VMo3 (space group Fm-3m)
functional: PBEsol
cell volume (Z = 4): 235.2 Å³

La2MnO4 (space group I4/mmm)
functional: MACE-MPA-0 (machine-learned potential)
conventional cell volume (14 atoms): 201.2 Å³
volume per atom: 14.37 Å³